Simulation summary

DFT (r2SCAN) gives Sc5GeTe4 in I4/m a Re(ε) at 633 nm of 7.8 and an imaginary part of the dielectric function at 633 nm of 7.8. DFT (r2SCAN) predicts that Mg30ZnAlO32 in P4/mmm, no. 123 has an absolute value of the nuclear quadrupole coupling constant of aluminum of 9.37 MHz and a frequency of the uppermost Al NQR line of 2.81 MHz. DFT (r2SCAN) predicts that PbZrO4 in I4_1md, no. 109 has a maximum squared thickness-shear coupling factor of 0.1 %, a largest effective e_31 of a substrate-clamped film of 0.16 C m⁻² and a maximum harvesting FOM (e_31,f)²/(ε_0ε_r) of 0.12 GPa. DFT (r2SCAN) predicts that BaNiSc2S4 in Cmcm, no. 63 has a B/G ratio of 1.83, a longitudinal sound velocity of 5.77 km/s, a transverse wave speed c_T of 3.25 km/s, a Debye velocity of 3.61 km/s, a Debye temperature T_D of 396 K and a minimum lattice thermal conductivity κ_min of 0.92 W/m-K. PBEsol+SOC gives Co2RuAl2 in C2/m, no. 12 a magnetic moment of 0.50 μ_B/atom. DFT (r2SCAN) predicts that GdMn2 in R-3m, no. 166 has a G-modulus of 36 GPa and an E-modulus of 87 GPa. r2SCAN+rVV10 predicts that AsTeSe3 in P2_1/m, no. 11 has a bulk modulus of 32 GPa. DFT-PBEsol gives CsRbPdSe2 in C2/m, no. 12 (36% unlike-species pairs, C2/m ordering) a ΔH_f of -0.90 eV/atom. r2SCAN+U gives Pb8MnFe2F24 in P21/c a mean atomic spin moment of manganese including its induced spin density of 5 μ_B and a mean atomic spin moment of iron including its induced spin density of 5 μ_B. HSE06 + SOC predicts that Bi2MgTe4 in R-3m, no. 166 has a Seebeck coefficient S_a of the undoped material at 300 K of -147 μV K⁻¹, a Seebeck coefficient S_a of the undoped material at 600 K of -113 μV K⁻¹ and a Seebeck coefficient S_a of the undoped material at 900 K of -92 μV K⁻¹. DFT (r2SCAN) gives Sr5Se3STe in Cm, no. 8 a low-frequency dielectric constant of 11.3. DFT (r2SCAN) gives Hf3TaMn4 in P4/mmm, no. 123 a G-modulus of 68.6 GPa, an E-modulus of 175 GPa, a Poisson's ratio ν of 0.28, a crystallographic density D_x of 11.9 g/cm3, a bulk modulus (K) of 129 GPa and a universal anisotropy index (5G_V/G_R + K_V/K_R − 6) of 0.38. DFT (r2SCAN) gives a (0001) slab of AgCuAl2O4 in P-6m2, no. 187 (a half layer of Ag termination above O) an outward displacement of the outermost Ag atoms relative to the slab centre of -0.39 Å. r2SCAN+rVV10 gives BiCuTe in Pnma a magnetic moment of 0.00 μ_B/atom. DFT (r2SCAN) predicts that Pd14CuGa in Amm2 has a cell volume per atom of 14.7 Å3/atom. DFT (r2SCAN) gives Ca2GeB2O7 in P-42_1m, no. 113 a clamped-ion dielectric permittivity ε(∞) of 3.12, an ε_ion of 6.62, a RI of 1.77, a Δn of 0.031, a normal-incidence reflectance below the band gap of 0.077 and a high-frequency polarizability α_∞ of 12.5 Å³ per formula unit. the study of adsorption in HSE06 (starting from r2SCAN's structures) gives a (10-11) slab of CoNi3As8 in R-3, no. 148 (remark: on one of two sides that nearly tie) a Cl adsorption energy (HSE06) of -0.65 eV. r2SCAN+rVV10 predicts that Ra(H2PO2)2 in Ccce, no. 68 has a cell volume per atom of 13.6 Å3/atom. DD-RSH-CAM gives a selenium interstitial (Se_i) in Sc2SeS2 in Immm, no. 71 (remark: further charges may be stable) a (0/−) thermodynamic transition level above the valence band edge of 2.25 eV, a (0/−) thermodynamic transition level below the conduction band edge of 0.20 eV, a (−/2−) thermodynamic transition level above the valence band edge of 2.38 eV and a (−/2−) thermodynamic transition level below the conduction band edge of 0.07 eV. r2SCAN+rVV10 predicts that RbIn4I5 in I4/m has a m_n* parallel to the (001) plane of 0.49 m_0 and an electron effective mass along the c axis of 0.29 m_0. TASK gives O in Cmme, no. 67 an electron band mass of 1.12 m_0. r2SCAN+rVV10 shifted to the HSE06 gap gives HgAsP in R3m a RI (long-wavelength limit) of 3.69, a clamped-ion dielectric permittivity ε(∞) of 13.6, a real part of the complex refractive index at 589 nm of 4.64, a birefringence Δn at long wavelengths of 0.411, an optical birefringence at 589 nm of 0.205 and an energy at which direct absorption first reaches 1 per micrometre of 1.57 eV. DFT-PBEsol predicts that BaB2O4 in R3c (-2% uniaxial strain along [0001]) has a strain energy of 0.802 meV per atom and a uniaxial stress (+ tensile, − compressive) of -0.976 GPa. DFT (r2SCAN) predicts that FePd5As in P4/mmm, no. 123 has a ΔH_f of -0.30 eV/atom. r2SCAN+rVV10 gives Sc4Bi2SbAs in P2/m, no. 10 a shortest Sc–As distance of 2.79 Å, a shortest Sc–Sb distance of 2.89 Å and a shortest Sc–Bi distance of 2.94 Å. DFT (r2SCAN) gives W3VGeSi7 in P4mm, no. 99 a ΔH_f of -0.28 eV/atom. DFT (r2SCAN) predicts that Bi3SbO7 in P-1, no. 2 has an elastic stiffness C11 of 155 GPa, an elastic stiffness C12 of 43.5 GPa, an elastic stiffness C13 of 57.7 GPa, an elastic stiffness C22 of 109 GPa, an elastic stiffness C23 of 70.9 GPa and an elastic stiffness C33 of 213 GPa. HSE06 with r2SCAN's spin-orbit shift gives the 2D heterostructure HfS2/WSe2 a calculated E_g(WSe2) of 1.72 eV and a calculated E_g(HfS2) of 2.01 eV. phonons at Γ and the response to a field (r2SCAN) predicts that Ba4TiO6 in R-3c, no. 167 has an ε_static as supplied to AMSET of 41.1 and an effective phonon energy for polar optical scattering of 56 meV. HSE03 predicts that RbCO in I4/mmm, no. 139 has a calculated lowest direct bandgap of 3.312 eV and an optical transition energy (median) of 10.22 eV. r2SCAN+rVV10 predicts that P42/mnm IrO2(100) on Fm-3m HfN(100), fit 2 has a W_sep of 4.41 J/m², a minimum interfacial distance of 1.96 Å and a ΔΦ (IrO2 relative to HfN) of 3.85 eV. DFT (r2SCAN) predicts that Sr2Mg10Cd2Sn7 in I4mm, no. 107 has a cell volume per atom of 27.1 Å3/atom.